Computed values

compound & symmetry & case & method & best power factor with electrons, as a mean over directions, by a model fitted to full matrix elements [μW/(cm K²)] & best power factor with holes, as a mean over directions, by a model fitted to full matrix elements [μW/(cm K²)] \\
\hline
Li1 S2 Sm1 & R-3m & carriers: both & a model fitted to full electron-phonon transport (PBEsol, on bands fitted to HSE06's) & 10 & 3.8 \\